DFT results

| crystal | space group | case | method | remark | result |
|---|---|---|---|---|---|
| MgMoN2 | P63/mmc | Mo on N's site, in the growth that favours it most | r²SCAN with HSE06 band edges | - | defect formation energy ΔH_D,q (q = +2, E_F = E_V) 10.80 eV; defect formation energy ΔH_D,q (q = 0, E_F = E_V) 10.89 eV; defect formation energy ΔH_D,q (q = -1, E_F = E_V) 11.49 eV; defect formation energy ΔH_D,q (q = -2, E_F = E_V) 12.65 eV; defect formation energy ΔH_D,q (q = -3, E_F = E_V) 14.38 eV |
| SrZr4(AsO4)6 | R-3 | Nd on Sr's site, in the growth that favours it most | r²SCAN with HSE06 band edges | - | defect formation energy ΔH_D,q (q = +1, E_F = E_V) -2.06 eV; defect formation energy ΔH_D,q (q = 0, E_F = E_V) 2.55 eV; defect formation energy ΔH_D,q (q = -1, E_F = E_V) 5.89 eV |
| pectolite (NaCa2Si3O8(OH)) | - | O_i, in the growth limit that most favours this defect | r²SCAN with HSE06 band edges | - | defect formation energy ΔH_D,q (q = +2, E_F = E_V) 1.23 eV; defect formation energy ΔH_D,q (q = +1, E_F = E_V) 1.42 eV; defect formation energy ΔH_D,q (q = 0, E_F = E_V) 2.51 eV; defect formation energy ΔH_D,q (q = -1, E_F = E_V) 6.15 eV; defect formation energy ΔH_D,q (q = -2, E_F = E_V) 9.23 eV |
| La3CuSiS7 | P63 | F_S, 6c site (0.12, 0.59, 0.28), most favorable growth conditions for this defect | r²SCAN with HSE06 band edges | - | defect formation energy ΔH_D,q (q = +1, E_F = E_V) -0.57 eV; defect formation energy ΔH_D,q (q = -1, E_F = E_V) 3.98 eV |
| ordered Mg0.5Zn0.5Te | P-4m2 | Zn_Mg, in the growth limit that most favours this defect | r²SCAN+rVV10 with HSE06 band edges | - | defect formation energy ΔH_D,q (q = +2, E_F = E_V) 0.97 eV; defect formation energy ΔH_D,q (q = +1, E_F = E_V) 0.34 eV; defect formation energy ΔH_D,q (q = 0, E_F = E_V) -0.01 eV |
| double perovskite Cs2NaErCl6 | - | V_Na, in the growth limit that most favours this defect | r²SCAN+rVV10 with HSE06 band edges | further charges may be stable | defect formation energy ΔH_D,q (q = +1, E_F = E_V) 1.16 eV; defect formation energy ΔH_D,q (q = 0, E_F = E_V) 1.26 eV; defect formation energy ΔH_D,q (q = -1, E_F = E_V) 2.95 eV |
| ErCuS2 | Pnma | P_S, 4c site (0.46, 0.25, 0.74), most favorable growth conditions for this defect | r²SCAN with HSE06 band edges | - | defect formation energy ΔH_D,q (q = -1, E_F = E_V) 2.33 eV |
| Cd3BeS4 | P-43m | S_i, in the growth limit that most favours this defect | r²SCAN with HSE06 band edges | - | defect formation energy ΔH_D,q (q = +2, E_F = E_V) 0.44 eV; defect formation energy ΔH_D,q (q = +1, E_F = E_V) 0.75 eV; defect formation energy ΔH_D,q (q = 0, E_F = E_V) 1.44 eV; defect formation energy ΔH_D,q (q = -2, E_F = E_V) 5.59 eV |